## NaAgF4 [Cmc2_1, no. 36]
r²SCAN+rVV10 results
total magnetic moment per formula unit: 0.00 μB

## LaRhGeO [P4/nmm]
DFT (r2SCAN) results
net magnetic moment: 0.00 μB per formula unit

## Pt2PI [P-4m2, no. 115]
DFT (r2SCAN) results
net moment: 0.00 μB/formula unit

## Sr2HfO4 [P4_2/ncm, no. 138]
r²SCAN0 results
total spin moment: 0.00 μB per formula unit

## TaCo6Al [P4/mmm, no. 123]
DFT-PBEsol results
remark: another spin order may be lower
total magnetic moment per formula unit: 4.90 μB

## CoNiB [Fmmm, no. 69]
DFT-PBEsol results
remark: other calculations of this phase find no net moment
magnetic moment per formula unit: 0.56 μB

## PbZnTeO6 [P4_2nm, no. 102]
r²SCAN+rVV10 results
net magnetic moment per f.u.: 0.00 Bohr magnetons

## Ti3Cu4Zn2 [Cccm]
DFT (r2SCAN) results
total spin moment per formula unit: 0.00 μB

## KLi4Pb8 [I4/mmm, no. 139]
DFT (r2SCAN) results
magnetic moment: 0.00 μB/formula unit

## CrZn3Ir5 [Imm2, no. 44]
MGGAC results
remark: another spin order may be lower
net magnetic moment: 1.41 μB per formula unit

## Au2Ti7N6 [P-3m1, no. 164]
DFT (r2SCAN) results
total magnetic moment: 0.00 μB per formula unit

## FeIn2Si [P42/mnm]
DFT (r2SCAN) results
remark: the magnetic order is undecided
magnetic moment: 2.2 μB/formula unit

## TiAg [Pmma, no. 51]
DFT (r2SCAN) results
remark: another spin order may be lower
net magnetic moment per f.u.: 1.31 Bohr magnetons

## Bi2VO5 [Cmc2_1, no. 36]
PBE+U results
magnetic moment: 0.00 μB/formula unit

## ZrTiF6 [Fm-3m, no. 225]
vdW-DF-C09 results
remark: not the ground state
magnetic moment: 2.0 μB/formula unit

## barium thorium oxide [R3c, no. 161]
DFT (r2SCAN) results
total magnetic moment per formula unit: 0.00 μB

## vysotskite (palladium monosulfide)
r²SCAN+rVV10 results
net magnetic moment per f.u.: 0.00 Bohr magnetons

## Cs2KVI6 [Fm-3m, no. 225]
AM05 results
remark: another spin order may be lower
total spin moment: 2.0 μB per formula unit

## disodium disilicate [C2, no. 5]
hybrid DFT (HSE06) results
net magnetic moment: 0.00 μB per formula unit

## LiMoO2 [R-3m, no. 166]
r²SCAN+U+rVV10 results
magnetic moment per formula unit: 0.00 μB

## NaNi4P3 [P4/mmm]
DFT (r2SCAN) results
total spin moment per formula unit: 0.00 μB

## InSbTe3 [R3m, no. 160]
rev-vdW-DF2 results
magnetic moment per formula unit: 0.00 μB

## blue bronze K3Mo10O30
optB88-vdW results
magnetic moment: 0.00 μB/formula unit

## Li2CoMn3O8 [C2/m, no. 12]
PBE+U results
remark: another spin order may be lower
magnetic moment: 10.00 μB/formula unit